DFT results

| Formula | Symmetry | Theory | Result |
|---|---|---|---|
| Al5PSb4 | Imm2, orthorhombic | PET-MAD-S 1.6 (machine-learned potential) | unit cell volume 549.5 Å³; number of formula units Z 2; volume per atom 27.48 Å³ |
| NaZnSb | P4/nmm, tetragonal | r2SCAN | unit cell volume (Z = 2) 145.1 Å³ |